[DFT-HSE06] GdInO3 (P63cm): volume of the unit cell = 431.4 Å³, number of formula units Z = 6, volume per atom = 14.38 Å³
[DFT-PBEsol] CdVO3 (I4/mcm) (remark: doubtful): cell volume (Z = 4) = 209.3 Å³